Computed values

r2SCAN run on Zn2SiO4 in I-42m, (100) surface, ending in 2 O over Zn2Si finished: displacement of surface oxygen atoms away from the middle of the slab = 0.03 angstrom